{"formula": "hexagonal Na3Ca4P3O15Te", "sg": "P6_3", "xc": "r²SCAN", "cell volume V [Å³]": 685.4, "number of formula units Z": 2}
{"formula": "triclinic Pd13Te2", "sg": "P-1", "xc": "r²SCAN", "cell volume V (15 atoms) [Å³]": 237.8}
{"formula": "tetragonal AlGa2ZnCa", "sg": "I-4m2", "xc": "r²SCAN", "cell volume V [Å³]": 190.9, "number of formula units Z": 2, "volume per atom [Å³]": 19.09}
{"formula": "NiGaGe", "sg": "R-3m", "xc": "r²SCAN", "cell volume V (hexagonal axes, 18 atoms) [Å³]": 267.5, "volume per atom [Å³]": 14.86}
{"formula": "monoclinic BiAc2LaO4Te2", "sg": "Cm", "xc": "r2SCAN+rVV10", "cell volume V [Å³]": 459.2, "number of atoms in the cell": 20, "volume per atom [Å³]": 22.96}
{"formula": "monoclinic ordered CdSe0.5S0.5", "sg": "Cm", "xc": "PBEsol", "cell volume V [Å³]": 211.8, "number of atoms in the cell": 8}
{"formula": "orthorhombic InLiOTe", "sg": "Pmm2", "xc": "PBE", "cell volume V (4 atoms) [Å³]": 88.21}
{"formula": "orthorhombic PdBa2S", "sg": "Imma", "xc": "PET-OMAD-S+D3(BJ) (machine-learned potential)", "cell volume V (32 atoms) [Å³]": 983.0}
{"formula": "InTlBi2", "sg": "I-42d", "xc": "GAM", "cell volume V (Z = 4) [Å³]": 731.1}
{"formula": "orthorhombic V2P (divanadium phosphide)", "sg": "Pnma", "xc": "PBEsol", "cell volume V (12 atoms) [Å³]": 149.2}
{"formula": "monoclinic Tl4HClBr2", "sg": "P2/m", "xc": "r2SCAN-L", "cell volume V (8 atoms) [Å³]": 255.4}
{"formula": "rhombohedral VNi7S16", "sg": "R-3", "xc": "r²SCAN", "cell volume V (hexagonal axes, 72 atoms) [Å³]": 1120}
{"formula": "monoclinic Al2OsFeTa2", "sg": "P2_1/m", "xc": "r²SCAN", "cell volume V (12 atoms) [Å³]": 178.2, "volume per atom [Å³]": 14.85}
{"formula": "monoclinic CuAgRu6", "sg": "C2/m", "xc": "HSE06", "cell volume V [Å³]": 216.1, "number of formula units Z": 2}
{"formula": "fcc iridium", "xc": "PET-MAD-S 1.6 (machine-learned potential)", "cell volume V [Å³]": 57.18, "number of atoms in the cell": 4, "volume per atom [Å³]": 14.29}
{"formula": "orthorhombic Cd3AuSr2", "sg": "Imm2", "xc": "PBEsol", "cell volume V [Å³]": 327.4, "number of atoms in the cell": 12}
{"formula": "cubic NiNb3", "sg": "Pm-3n", "xc": "PBEsol", "cell volume V (Z = 2) [Å³]": 127.4}
{"formula": "rhombohedral Ni3Co3Fe2", "sg": "R-3m", "xc": "SevenNet-0 (machine-learned potential)", "cell volume V (hexagonal axes) [Å³]": 261.0, "number of atoms in the cell": 24}
{"formula": "HfSi5N8", "sg": "Pm", "xc": "GFN1-xTB (tight binding)", "cell volume V (Z = 1) [Å³]": 168.4}
{"formula": "cubic Tl3NaF6", "sg": "Fm-3m", "xc": "r²SCAN", "cell volume V [Å³]": 675.2, "number of formula units Z": 4, "volume per atom [Å³]": 16.88}
{"formula": "FeNiF6", "sg": "R-3", "xc": "r²SCAN", "cell volume V (hexagonal axes, 24 atoms) [Å³]": 277.1}
{"formula": "Mn2TlSbTe", "sg": "P3m1", "xc": "r²SCAN", "cell volume V (Z = 1) [Å³]": 149.6}
{"formula": "trigonal Ta7Li2C6N2", "sg": "P-3m1", "xc": "r²SCAN", "cell volume V [Å³]": 179.5, "number of formula units Z": 1}
{"formula": "rhombohedral K2Mg(CO3)2 (potassium magnesium carbonate)", "sg": "R-3m", "xc": "vdW-DF2", "cell volume V (hexagonal axes, 33 atoms) [Å³]": 416.5}
{"formula": "rhombohedral As2Ga2S3Te3", "sg": "R3m", "xc": "r2SCAN+rVV10", "cell volume V (hexagonal axes) [Å³]": 699.6, "number of atoms in the cell": 30}
{"formula": "cubic CdIr7", "sg": "Fm-3m", "xc": "HSE06", "cell volume V (Z = 4) [Å³]": 463.1}
{"formula": "trigonal SnO2 (tin dioxide)", "sg": "P3_121", "xc": "LDA", "cell volume V (9 atoms) [Å³]": 133.8, "volume per atom [Å³]": 14.87}
{"formula": "monoclinic TiZrBr8", "sg": "P2", "xc": "HSE06+D3", "cell volume V [Å³]": 330.4, "number of formula units Z": 1}
{"formula": "tetragonal ordered In0.5Ga0.5As", "sg": "I-42d", "xc": "r2SCAN+rVV10", "cell volume V (16 atoms) [Å³]": 402.2}
{"formula": "tetragonal In4Sc3Hf", "sg": "I4/mmm", "xc": "HSE06", "cell volume V (16 atoms) [Å³]": 353.0}
{"formula": "tetragonal ordered In0.5Ga0.5Ag3", "sg": "P4/mmm", "xc": "PET-MAD-S 1.6 (machine-learned potential)", "cell volume V [Å³]": 142.0, "number of atoms in the cell": 8}
{"formula": "triclinic ordered Al2Se1.5S1.5", "sg": "P1", "xc": "HSE06", "cell volume V [Å³]": 238.2, "number of atoms in the cell": 10, "volume per atom [Å³]": 23.82}